Simulation summary

[r2SCAN] InKO₆Se₂ (Pnma, #62), evaluated at temperature T = 300 K: median group velocity of heat-carrying phonons along the direction of highest thermal conductivity = 2.0 km/s, median heat-carrier lifetime in the most thermally conductive direction = 5.5 ps
[r2SCAN+rVV10] FRhS (P3m1, #156), evaluated at temperature T = 600 K: v_median of heat carriers along the axis of smallest κ = 1.3 km/s, median τph (heat carriers, lowest-κ direction) = 20 ps
[r2SCAN+rVV10] calcium manganese sulfide CaMn₈S₁₆ (P-3m1, #164), evaluated at temperature T = 600 K: median group velocity of heat-carrying phonons along the direction of highest thermal conductivity = 2.5 km/s, median heat-carrier lifetime in the most thermally conductive direction = 4.3 ps
[r2SCAN+rVV10] yttrium indium selenide YInSe₃ (R3m, #160), evaluated at temperature T = 300 K: median group velocity of heat-carrying phonons along the direction of highest thermal conductivity = 1.4 km/s, median heat-carrier lifetime in the most thermally conductive direction = 23 ps
[r2SCAN] rubidium chromium selenide RbCrSe₂ (R3m, #160), evaluated at temperature T = 600 K: v_median of heat carriers along the axis of smallest κ = 1.6 km/s, median τph (heat carriers, lowest-κ direction) = 5.5 ps
[r2SCAN+rVV10] epsilon-InSe, evaluated at temperature T = 300 K: v_median of heat carriers along the axis of smallest κ = 0.88 km/s, median τph (heat carriers, lowest-κ direction) = 72 ps
[r2SCAN] lutetium copper oxide LuCuO₃ (Pnma, #62), evaluated at temperature T = 600 K: v_median of heat carriers along the axis of smallest κ = 1.9 km/s, median τph (heat carriers, lowest-κ direction) = 6.3 ps
[r2SCAN+rVV10] CsAgNpS3 (Cmcm), at 300 K: median group velocity of heat-carrying phonons along the direction of highest thermal conductivity = 1.3 km/s, median heat-carrier lifetime in the most thermally conductive direction = 14 ps
[r2SCAN] ytterbium aluminum sulfide YbAl₂S₄ (Cccm, #66), evaluated at temperature T = 300 K: v_median of heat carriers along the axis of smallest κ = 1.7 km/s, median τph (heat carriers, lowest-κ direction) = 14 ps
[r2SCAN+rVV10] barium thulium indium selenide Ba₂TmInSe₅ (Cmc2₁, #36), evaluated at temperature T = 600 K: median group velocity of heat-carrying phonons along the direction of highest thermal conductivity = 1.3 km/s, median heat-carrier lifetime in the most thermally conductive direction = 5.2 ps
[r2SCAN] BO₈P₂RbZn (P-1, #2), evaluated at temperature T = 600 K: median group velocity of heat-carrying phonons along the direction of highest thermal conductivity = 1.6 km/s, median heat-carrier lifetime in the most thermally conductive direction = 0.42 ps
[r2SCAN+rVV10] CaHI (P4/nmm, #129), evaluated at temperature T = 600 K: v_median of heat carriers along the axis of smallest κ = 1.0 km/s, median τph (heat carriers, lowest-κ direction) = 12 ps
[r2SCAN+rVV10] AlInS₂Se (Cmc2₁, #36), evaluated at temperature T = 600 K: median group velocity of heat-carrying phonons along the direction of highest thermal conductivity = 1.8 km/s, median heat-carrier lifetime in the most thermally conductive direction = 7.6 ps
[r2SCAN+rVV10] Nb₂PtS₄Se₂ (C2/m, #12), evaluated at temperature T = 600 K: v_median of heat carriers along the axis of smallest κ = 1.1 km/s, median τph (heat carriers, lowest-κ direction) = 34 ps
[r2SCAN+rVV10] ordered InTe₀.₅Se₀.₅ (P-6m2, #187), evaluated at temperature T = 600 K: v_median of heat carriers along the axis of smallest κ = 1.0 km/s, median τph (heat carriers, lowest-κ direction) = 36 ps
[r2SCAN+rVV10] VW3Se8 (P-6m2), at 600 K: median group velocity of heat-carrying phonons along the direction of highest thermal conductivity = 2.2 km/s, median heat-carrier lifetime in the most thermally conductive direction = 20 ps
[r2SCAN] K2B2S7 (C2/c), at 600 K: median group velocity of heat-carrying phonons along the direction of highest thermal conductivity = 2.0 km/s, median heat-carrier lifetime in the most thermally conductive direction = 1.8 ps
[r2SCAN+rVV10] magnesium aluminum selenide MgAl₂Se₄ (I-42m, #121), evaluated at temperature T = 600 K: median group velocity of heat-carrying phonons along the direction of highest thermal conductivity = 1.8 km/s, median heat-carrier lifetime in the most thermally conductive direction = 11 ps
[r2SCAN+rVV10] barium strontium manganese sulfide BaSrMnS₃ (Pnma, #62), evaluated at temperature T = 300 K: v_median of heat carriers along the axis of smallest κ = 1.7 km/s, median τph (heat carriers, lowest-κ direction) = 7.4 ps
[r2SCAN+rVV10] indium selenide In₂Se₃ (Imm2, #44), evaluated at temperature T = 600 K: median group velocity of heat-carrying phonons along the direction of highest thermal conductivity = 1.3 km/s, median heat-carrier lifetime in the most thermally conductive direction = 4.8 ps
[r2SCAN] BBaF₃O (P2₁/c, #14), evaluated at temperature T = 600 K: median group velocity of heat-carrying phonons along the direction of highest thermal conductivity = 2.2 km/s, median heat-carrier lifetime in the most thermally conductive direction = 0.56 ps
[r2SCAN+rVV10] AsCuO₄ (C2/m, #12), evaluated at temperature T = 300 K: median group velocity of heat-carrying phonons along the direction of highest thermal conductivity = 4.7 km/s, median heat-carrier lifetime in the most thermally conductive direction = 11 ps
[r2SCAN] BaO₈P₂Pt (C2/m, #12), evaluated at temperature T = 300 K: median phonon group velocity (heat-carrying modes) = 2.4 km/s
[r2SCAN+rVV10] cesium hafnium sulfide Cs₂HfS₃ (Cmcm, #63), evaluated at temperature T = 300 K: median group velocity of heat-carrying phonons along the direction of highest thermal conductivity = 1.9 km/s, median heat-carrier lifetime in the most thermally conductive direction = 0.91 ps
[r2SCAN+rVV10] MoSe₆Te₂W₃ (P-6m2, #187), evaluated at temperature T = 600 K: median group velocity of heat-carrying phonons along the direction of highest thermal conductivity = 2.1 km/s, median heat-carrier lifetime in the most thermally conductive direction = 23 ps
[r2SCAN+rVV10] GeSe₂ (Fdd2, #43), evaluated at temperature T = 300 K: median group velocity of heat-carrying phonons along the direction of highest thermal conductivity = 0.95 km/s, median heat-carrier lifetime in the most thermally conductive direction = 4.0 ps
[r2SCAN+rVV10] bismuth gold oxide BiAuO₃ (Pnma, #62), evaluated at temperature T = 300 K: median group velocity of heat-carrying phonons along the direction of highest thermal conductivity = 1.7 km/s, median heat-carrier lifetime in the most thermally conductive direction = 14 ps
[r2SCAN+rVV10] I₂OTa (C2/m, #12), evaluated at temperature T = 300 K: median group velocity of heat-carrying phonons along the direction of highest thermal conductivity = 4.7 km/s, median heat-carrier lifetime in the most thermally conductive direction = 8.9 ps
[r2SCAN+U] Cr₂O₄Si (Fddd, #70), evaluated at temperature T = 300 K: median group velocity of heat-carrying phonons along the direction of highest thermal conductivity = 3.3 km/s, median heat-carrier lifetime in the most thermally conductive direction = 12 ps
[r2SCAN+rVV10] YPS4 (P-1), at 300 K: median group velocity of heat-carrying phonons along the direction of highest thermal conductivity = 2.0 km/s, median heat-carrier lifetime in the most thermally conductive direction = 12 ps
[r2SCAN] SiO2 (P21/c), at 300 K: median phonon group velocity (heat-carrying modes) = 3.7 km/s
[r2SCAN+rVV10] MoSSe₃W (P-6m2, #187), evaluated at temperature T = 300 K: v_median of heat carriers along the axis of smallest κ = 1.4 km/s, median τph (heat carriers, lowest-κ direction) = 140 ps